Calculations on Th4Mn2As3N4 (I4/mmm) with r2SCAN meta-GGA yield a conventional cell volume (Z = 2) of 516.1 Å³. With PET-OMat-S (machine-learned potential), we obtain for InGaAsSb (R3m) a conventional cell volume (hexagonal axes) of 362.1 Å³, a number of formula units Z of 3 and a volume per atom of 30.18 Å³. With WC, we obtain for GaCd2NaO4 (I-42m) (remark: doubtful: it relaxed to a cell whose proportions differ from the given one's by over 8%) a conventional cell volume of 232.4 Å³ and a number of formula units Z of 2. With DFT-LDA, we obtain for Pd2GeSi (Pmc21) a conventional cell volume of 119.7 Å³ and a number of atoms in the cell of 8.